## film of 4H SiC(10-10) on orthorhombic Cs2P3(001)
r2SCAN+rVV10 results
ideal work of separation: 0.49 J m⁻²
shortest interfacial contact distance: 3.16 Å
dipole-induced potential shift at the interface: 3.11 eV

## film of tetragonal PbTiO3(100) on cubic PtP2(100)
r2SCAN+rVV10 results
ideal work of separation: 1.26 J m⁻²
shortest interfacial contact distance: 1.63 Å
dipole-induced potential shift at the interface: -1.87 eV

## film of hexagonal Ti(0001) on PuBr3-type DyCl3(010), coincidence cell 2
r2SCAN+rVV10 results
remark: this method failed a lab check: work of separation
ideal work of separation: 0.573 J m⁻²

## film of matlockite-type PbBrF(001) on cubic Si(110), coincidence cell 2
r2SCAN+rVV10 results
ideal work of separation: 0.464 J m⁻²
shortest interfacial contact distance: 2.36 Å
dipole-induced potential shift at the interface: -0.0993 eV